Computed values

Ni3Ag2Ge (P-3); r²SCAN+rVV10 (remark: the magnetic order is undecided); net magnetic moment per formula unit: 0.20 μB
Mn₂Ni₃O₈ (C2/m, monoclinic); PBE+U (remark: another spin order may be lower); magnetic moment per formula unit: 10.00 μB
Mn2Ir5Rh5 (Pmmm); GGA-PBEsol (remark: another spin order may be lower); total spin moment per formula unit: 3.69 μB
In₆Ga (Pbcm, orthorhombic); r²SCAN; magnetic moment per formula unit: 0.00 μB
LuAlB2O6 (C2/c); r²SCAN; magnetic moment: 0.00 μB/formula unit
TlFe(BO₃)₂ (R3̄, rhombohedral); HSE; net magnetic moment per formula unit: 0.00 μB
Na₂MnF₆ (P3̄1m, trigonal); r²SCAN; magnetic moment: 3.00 μB per formula unit
CuCl₄ (C2/m, monoclinic); HSE06+D3(BJ) (remark: another spin order may be lower); magnetic moment: 1.0 μB/formula unit
NdPt (Cmcm); r²SCAN (remark: 4f moments left out); total spin moment per formula unit: 0.00 μB
TaRuAlCo (Pmmm, orthorhombic); LDA; total spin moment per formula unit: 0.34 μB
Fe3PtNi2 (Cmmm); optB88-vdW (remark: another spin order may be lower); total magnetic moment: 9.61 μB/formula unit
CuVS₂ (P3̄m1, trigonal); LDA (remark: not the ground state); net moment: 1.85 μB per formula unit